DFT results

r2SCAN+SOC gives TaRhSi (Pnma) (remark: The undoped crystal's own electrons and holes change the coefficient by 10 μV/K or more up to 10²¹ per cm³ at 300 K, up to 10²¹ at 600 K and up to 10²¹ at 900 K, and the second set's often at heavier doping and lower temperature too. Those values hang on the overlap, and on giving electrons and holes the same relaxation time. HSE06 gives these bands no gap) a ni at 300 K of 5.3e+20 cm⁻³, a ni at 600 K of 6.5e+20 cm⁻³ and a ni at 900 K of 8.6e+20 cm⁻³. DFT-r2SCAN predicts that Ba3ZrSn2O9 (P-3m1) has a G of 100 GPa, a Young's modulus of 249 GPa, a Poisson coefficient of 0.24, a density ρ of 6.83 g/cm3, a bulk modulus B of 161 GPa and a universal elastic anisotropy index of 0.00. DFT-r2SCAN predicts that tetragonal Co9LaSi4 (I4/mcm) has an electric field gradient Vzz at La of 2.71 ×10²¹ V/m², an EFG asymmetry (La) of 0.00, an abs(CQ) for La of 13.5 MHz, a frequency of the uppermost La NQR line of 2.89 MHz, an electric field gradient Vzz at Si of -1.79 ×10²¹ V/m² and an EFG asymmetry (Si) of 0.35. DFT-PBEsol gives hexagonal AsCaIr (P-6m2) (remark: without LO-TO splitting) a highest phonon wavenumber at q = 0 (without LO–TO splitting) of 267 cm^-1. DFT-r2SCAN gives Cr3Zn (Pm-3n) a G of 70 GPa and a Young's modulus of 168 GPa. DFT-r2SCAN predicts that KRu(PO4)2 (P-1) has a me* of 5.00 mₑ. DFT-r2SCAN predicts that fergusonite HoNbO4 (for T = 300 K) has a wavenumber below which modes carry 50% of the heat in a polycrystal with 100 nm grains of 86 cm^-1 and a wavenumber below which modes carry 90% of the heat in a polycrystal with 100 nm grains of 363 cm^-1. DFT-r2SCAN gives rhombohedral AgS6Ti3 (R-3) a distance between the nearest titanium and sulfur atoms of 2.42 Å and a distance between the nearest silver and sulfur atoms of 2.68 Å. DFT-r2SCAN predicts that tetragonal InRu3V2 (P4/mmm) has a V/N of 14 Å³ per atom. DFT-r2SCAN predicts that tetragonal Mg2NbPt9 (P4/mmm) has an absorptive part of the interband relative permittivity at 0.5 eV of 32, an absorptive part of the interband relative permittivity at 0.75 eV of 37, an absorptive part of the interband relative permittivity at 1 eV of 44, an absorptive part of the interband relative permittivity at 1.25 eV of 35, an absorptive part of the interband relative permittivity at 1.5 eV of 34 and an absorptive part of the interband relative permittivity at 2 eV of 46. DFT-r2SCAN predicts that hexagonal CMnTi (P-62m) has a formation energy of -0.4 eV per atom. DFT-r2SCAN predicts that orthorhombic ordered Cd0.5Zn0.5O(010) (Pna21) (O termination above CdZn, from the bulk band edges) has a surface ionization potential (IP) of 6.0 eV. DFT-r2SCAN gives orthorhombic CaCu3Sr (Cmcm) a Fermi-level DOS projected onto Sr 4d orbitals (per eV per Sr atom) of 0.44, a Fermi-level DOS projected onto Ca 3d orbitals (per eV per Ca atom) of 0.44 and a Fermi-level DOS projected onto Cu 3d orbitals (per eV per Cu atom) of 0.061. PBEsol+SOC gives orthorhombic Ca2NiPt2 (Immm) a resistivity ρ at 300 K of 15 μΩ·cm. DFT-r2SCAN gives tetragonal B2Fe3(110) (P4/mbm) (a half-occupied layer of B termination above Fe and, on the other side, a half-occupied layer of B termination above Fe2B2) an average surface formation energy of 3.00 J/m2 and a directionally averaged mean tensile surface stress f of 3.6 N/m. HLE17 predicts that Al2PSb (Pmc21) has a calculated minimum direct energy gap of 1.597 eV.